Q: What does r2SCAN give for Y11Sn10 [I4/mmm]?
A: The mean Bader charge (Y) is 1.55 e and the mean Bader charge (Sn) is -1.70 e.

Task: estimate the r2SCAN+rVV10 result for NaAsI3 [C2/m].
Answer: mean Bader charge (Na) 0.86 e, mean Bader charge (As) 0.39 e and mean Bader charge (I) -0.42 e

Task: estimate the r2SCAN result for Mo2CrIr5 [Amm2].
Answer: mean Bader charge (Mo) 0.95 e, mean Bader charge (Cr) 1.02 e and mean Bader charge (Ir) -0.58 e

Task: estimate the r2SCAN+rVV10 result for Ba4As2O [Cmce].
Answer: mean Bader charge (Ba) 1.33 e, mean Bader charge (As) -1.91 e and mean Bader charge (O) -1.48 e

Q: What does r2SCAN give for La5Pd2Al3 [Cmcm]?
A: The mean Bader charge (La) is 1.02 e, the mean Bader charge (Pd) is -2.01 e and the mean Bader charge (Al) is -0.36 e.

Q: What does r2SCAN give for FrY3F10 [Fm-3m]?
A: The mean Bader charge (Fr) is 0.95 e, the mean Bader charge (Y) is 2.42 e and the mean Bader charge (F) is -0.82 e.

Task: estimate the r2SCAN+rVV10 result for Rb2HgI2Cl2 [P21/m].
Answer: mean Bader charge (Rb) 0.85 e, mean Bader charge (Hg) 0.55 e, mean Bader charge (I) -0.42 e and mean Bader charge (Cl) -0.71 e

Task: estimate the r2SCAN result for Mg6PtAg3 [P21/m].
Answer: mean Bader charge (Mg) 1.50 e, mean Bader charge (Pt) -3.40 e and mean Bader charge (Ag) -1.88 e

Task: estimate the r2SCAN result for TaNiP [P21/m].
Answer: mean Bader charge (Ta) 1.32 e, mean Bader charge (Ni) -0.11 e and mean Bader charge (P) -1.21 e

Q: What does r2SCAN give for VCoRh [Cm]?
A: The mean Bader charge (V) is 1.14 e, the mean Bader charge (Co) is -0.21 e and the mean Bader charge (Rh) is -0.93 e.

Q: What does r2SCAN give for MnRu4Al5 [P4/mmm]?
A: The mean Bader charge (Mn) is -0.27 e, the mean Bader charge (Ru) is -2.28 e and the mean Bader charge (Al) is 1.88 e.

Q: What does r2SCAN give for Ti4NbC4 [I4/m]?
A: The mean Bader charge (Ti) is 1.65 e, the mean Bader charge (Nb) is 1.17 e and the mean Bader charge (C) is -1.94 e.

Q: What does r2SCAN give for NaAgCu2Se2 [P-3m1]?
A: The mean Bader charge (Na) is 0.86 e, the mean Bader charge (Ag) is 0.28 e, the mean Bader charge (Cu) is 0.31 e and the mean Bader charge (Se) is -0.88 e.

Q: What does r2SCAN+rVV10 give for TlCoZrSe3 [P21/m]?
A: The mean Bader charge (Tl) is 0.62 e, the mean Bader charge (Co) is 0.44 e, the mean Bader charge (Zr) is 1.94 e and the mean Bader charge (Se) is -1.00 e.

Task: estimate the r2SCAN+rVV10 result for BaPt2Bi2 [P21/m].
Answer: mean Bader charge (Ba) 1.31 e, mean Bader charge (Pt) -0.97 e and mean Bader charge (Bi) 0.32 e

Task: estimate the r2SCAN result for SrMg9Zn3 [C2/m].
Answer: mean Bader charge (Sr) 1.22 e, mean Bader charge (Mg) 0.94 e and mean Bader charge (Zn) -3.04 e

Q: What does r2SCAN give for VCoPt14 [P4/mmm]?
A: The mean Bader charge (V) is 1.45 e, the mean Bader charge (Co) is 0.80 e and the mean Bader charge (Pt) is -0.16 e.

Q: What does r2SCAN give for Y2TiIr4Ga3 [P-4m2]?
A: The mean Bader charge (Y) is 1.84 e, the mean Bader charge (Ti) is 1.44 e, the mean Bader charge (Ir) is -1.51 e and the mean Bader charge (Ga) is 0.31 e.

Q: What does r2SCAN+U give for RaCuAmO2(BO3) [P4bm]?
A: The mean Bader charge (Ra) is 1.63 e, the mean Bader charge (Cu) is 1.09 e, the mean Bader charge (Am) is 2.14 e, the mean Bader charge (B) is 2.40 e and the mean Bader charge (O) is -1.45 e.

Task: estimate the r2SCAN+U result for CaCdUF8 [I-4m2].
Answer: mean Bader charge (Ca) 1.71 e, mean Bader charge (Cd) 1.55 e, mean Bader charge (U) 2.90 e and mean Bader charge (F) -0.77 e

Q: What does r2SCAN+rVV10 give for C5N2S3Cl3 [P21/c]?
A: The mean Bader charge (C) is 0.29 e, the mean Bader charge (N) is -1.32 e, the mean Bader charge (S) is 0.57 e and the mean Bader charge (Cl) is -0.18 e.

Q: What does r2SCAN give for Zr2V3Ru [R-3m]?
A: The mean Bader charge (Zr) is 1.20 e, the mean Bader charge (V) is -0.04 e and the mean Bader charge (Ru) is -2.28 e.

Q: What does r2SCAN+rVV10 give for Rb2ThCl8 [C2/m]?
A: The mean Bader charge (Rb) is 0.89 e, the mean Bader charge (Th) is 2.63 e and the mean Bader charge (Cl) is -0.55 e.

Q: What does r2SCAN give for Fe4GeAs3 [Pm]?
A: The mean Bader charge (Fe) is 0.40 e, the mean Bader charge (Ge) is -0.13 e and the mean Bader charge (As) is -0.49 e.

Q: What does r2SCAN give for Ti2MnCoPt2Ga2 [P-4m2]?
A: The mean Bader charge (Ti) is 1.42 e, the mean Bader charge (Mn) is 0.24 e, the mean Bader charge (Co) is -0.19 e, the mean Bader charge (Pt) is -1.68 e and the mean Bader charge (Ga) is 0.24 e.

Q: What does r2SCAN+rVV10 give for In2SnTe2 [C2/m]?
A: The mean Bader charge (In) is 0.43 e, the mean Bader charge (Sn) is 0.59 e and the mean Bader charge (Te) is -0.73 e.

Task: estimate the r2SCAN result for Cs2MgH4 [I4/mmm].
Answer: mean Bader charge (Cs) 0.75 e, mean Bader charge (Mg) 1.64 e and mean Bader charge (H) -0.79 e

Task: estimate the r2SCAN result for HgPd4F12 [I4/mmm].
Answer: mean Bader charge (Hg) 1.35 e, mean Bader charge (Pd) 1.50 e and mean Bader charge (F) -0.61 e

Task: estimate the r2SCAN result for Sc7SnS5 [Cmcm].
Answer: mean Bader charge (Sc) 1.47 e, mean Bader charge (Sn) -2.04 e and mean Bader charge (S) -1.66 e

Task: estimate the r2SCAN+rVV10 result for C11H18O3 [P21].
Answer: mean Bader charge (C) 0.23 e, mean Bader charge (H) 0.06 e and mean Bader charge (O) -1.19 e

Task: estimate the r2SCAN result for Ag2Au3Zn4 [C2/m].
Answer: mean Bader charge (Ag) -0.03 e, mean Bader charge (Au) -0.65 e and mean Bader charge (Zn) 0.50 e

Task: estimate the r2SCAN result for BaMg2Si2O7 [C2/c].
Answer: mean Bader charge (Ba) 1.68 e, mean Bader charge (Mg) 1.76 e, mean Bader charge (Si) 3.31 e and mean Bader charge (O) -1.69 e